Simulation summary

* Cu$_{3}$MgMn$_{4}$O$_{12}$ (copper magnesium manganese oxide) [Im-3]: DFT (r2SCAN) T$_{Curie}$ 225 K, T$_{MF}$ 320 K, θ$_{CW}$ -256 K, spin-wave bandwidth 276 meV
* Ba$_{3}$MgSn$_{2}$O$_{9}$ (barium magnesium tin oxide) [P-3m1]: DFT (r2SCAN) T$_{Curie}$ 233 K, T$_{MF}$ 335 K, θ$_{CW}$ 335 K, spin-wave bandwidth 845 meV
* cryolite-type F$_{6}$MnNa$_{3}$: r²SCAN+U T$_{Curie}$ 0.69 K, T$_{MF}$ 0.88 K, θ$_{CW}$ 0.88 K, spin-wave bandwidth 0.17 meV, spin-wave stiffness 0.57 meV Å², micromagnetic exchange constant 0.01 pJ/m
* Ti2Mn2RuIrSi2 [P-4m2]: DFT (r2SCAN) T$_{Curie}$ 121 K, T$_{MF}$ 141 K, θ$_{CW}$ 141 K, spin-wave bandwidth 194 meV
* NaLiNi$_{2}$F$_{6}$ (sodium lithium nickel fluoride) [R3]: r²SCAN+U T$_{Curie}$ 86 K, T$_{MF}$ 124 K, θ$_{CW}$ -127 K, spin-wave bandwidth 32 meV
* ClCr$_{3}$O$_{12}$Sr$_{5}$ [P6$_{3}$]: r²SCAN+U T$_{Curie}$ 6.2 K, T$_{MF}$ 7.8 K, θ$_{CW}$ 7.8 K, spin-wave bandwidth 6.9 meV, spin-wave stiffness 21 meV Å², micromagnetic exchange constant 0.08 pJ/m
* CsHgRuBr$_{6}$ (cesium mercury ruthenium bromide) [C2]: r²SCAN+rVV10 T$_{Curie}$ 13 K, T$_{MF}$ 30 K, θ$_{CW}$ 30 K, spin-wave bandwidth 31 meV
* Rb2VCl6 [Immm]: r²SCAN+U+rVV10 T$_{Curie}$ 1.9 K, T$_{MF}$ 2.6 K, θ$_{CW}$ 2.6 K, spin-wave bandwidth 3.3 meV, spin-wave stiffness 8.7 meV Å², micromagnetic exchange constant 0.02 pJ/m
* La$_{8}$Sn$_{5}$Te (lanthanum tin telluride) [I-4]: DFT (r2SCAN) T$_{Curie}$ 44 K, T$_{MF}$ 51 K, θ$_{CW}$ 50 K, spin-wave bandwidth 200 meV